First-principles data

Task: estimate the r2SCAN+D3(BJ) result for K2Li2SeTe (space group #99).
Answer: lowest optical-branch frequency at the BZ center (negative for an imaginary mode) 81.75 cm⁻¹, mean clamped-ion dielectric constant 3.955, long-wavelength index of refraction (isotropic average) 1.989 and linear birefringence (e-ray index minus o-ray index) -0.053